First-principles data

Task: estimate the HSE06+D3 result for LiCd3InS5 (Pm).
Answer: magnetic moment 0.00 μB/formula unit